Q: What does DFT (PBE) give for SbGa2N2As [I-4m2]?
A: The unit cell volume is 213.7 Å³ and the number of formula units Z is 2.

Task: estimate the DFT (r2SCAN) result for Sc4MgNi2Pd2 [I4/mmm].
Answer: cell volume V 312.5 Å³ and number of formula units Z 2

Q: What does PET-OMat-S (machine-learned potential) give for cubic mercury telluride [F-43m]?
A: The unit-cell volume is 296.5 Å³ and the number of formula units Z is 4.

Task: estimate the DFT (PBEsol) result for Cu3Pt [Fm-3m].
Answer: cell volume 198.3 Å³ and number of atoms in the cell 16

Q: What does DFT (PBEsol) give for tungsten diboride [R-3m]?
A: The unit-cell volume (hexagonal axes, Z = 6) is 162.9 Å³ and the volume per atom is 9.052 Å³.

Task: estimate the DFT (r2SCAN) result for CaRhPdGe2 [I-4m2].
Answer: cell volume (10 atoms) 181.7 Å³ and volume per atom 18.17 Å³

Q: What does PET-OMat-S (machine-learned potential) give for ordered GaP0.8Sb0.2 [R3m]?
A: The volume of the conventional unit cell (hexagonal axes) is 675.4 Å³ and the number of atoms in the cell is 30.

Q: What does DFT (r2SCAN) give for Th6InAlC2 [Fm-3m]?
A: The unit cell volume is 1044 Å³, the number of formula units Z is 4 and the volume per atom is 26.09 Å³.

Q: What does N12 give for Zr2Al3Ge [Pmm2]?
A: The conventional cell volume (6 atoms) is 107.5 Å³.

Task: estimate the DFT (r2SCAN) result for LiCa3Ni [Pnma].
Answer: cell volume 576.8 Å³ and number of formula units Z 4

Task: estimate the r2SCAN+rVV10 result for Pb2CdO2Br2 [Cmc21].
Answer: cell volume (28 atoms) 672.3 Å³

Task: estimate the HISS result for CsCl-type MnPd (remark: not the ground state).
Answer: unit cell volume (Z = 1) 31.58 Å³ and volume per atom 15.79 Å³